First-principles data

formula; space group; theory; result
ZnBe3Te4; I-42m; HSE06+D3; "calculated direct band gap 2.60 eV; calculated fundamental gap including spin–orbit effects 2.29 eV; mass per unit volume 5.51 g/cc; formation energy ΔEcp relative to the most competing phases 14 meV/atom"
MnSO₄F; P1̄, triclinic; HSE06; calculated direct band gap 3.00 eV